Calculated properties

| Crystal | Space group | Method | Result |
|---|---|---|---|
| Sc5PS5 | C2/m, No. 12 | r2SCAN | volume of the conventional unit cell 425.5 Å³; number of atoms in the cell 22; volume per atom 19.34 Å³ |
| MoInOF2 | P4/mmm, No. 123 | vdW-DF-cx | conventional cell volume 72.04 Å³; number of formula units Z 1 |
| C2N2Se3 | Pnma, No. 62 | LDA | unit-cell volume 533.6 Å³; number of formula units Z 4; volume per atom 19.06 Å³ |
| hcp silver | - | r2SCAN | cell volume V (2 atoms) 34.74 Å³; volume per atom 17.37 Å³ |
| LaCo2B2 | I4/mmm | PBEsol | conventional cell volume (Z = 2) 128.3 Å³ |
| Cu2S | Fm-3m | PET-OMat-S (machine-learned potential) | unit cell volume (Z = 4) 172.6 Å³; volume per atom 14.38 Å³ |
| niobium germanium carbide | P3m1, No. 156 | LDA | unit cell volume (Z = 1) 65.30 Å³; volume per atom 16.32 Å³ |
| GaAl2BN4 | P3m1, No. 156 | PBE | cell volume (Z = 1) 78.31 Å³; volume per atom 9.789 Å³ |
| ZrTa3Si4 | Pm, No. 6 | PBE | unit cell volume 127.6 Å³; number of formula units Z 1 |
| Cd4CBr4 | I4/mmm, No. 139 | r2SCAN | unit cell volume (Z = 2) 394.9 Å³ |
| ordered Si2.5Ge0.5C2 | R3m, No. 160 | PET-OMat-S (machine-learned potential) | volume of the unit cell (hexagonal axes, 30 atoms) 380.8 Å³ |
| CuNi2AlTe4 | I-4, No. 82 | r2SCAN | unit-cell volume (Z = 2) 399.9 Å³ |
| SnSi3 | P-4m2 | r2SCAN | unit cell volume 93.90 Å³; number of atoms in the cell 4 |
| Sr2ZnO2Br2 | C2/m | r2SCAN | unit-cell volume (14 atoms) 307.6 Å³ |
| ZrS | Cmcm | LDA | cell volume V (8 atoms) 133.7 Å³; volume per atom 16.71 Å³ |
| IrBi2 | P21/c, No. 14 | r2SCAN+rVV10 | conventional cell volume 296.3 Å³; number of formula units Z 4 |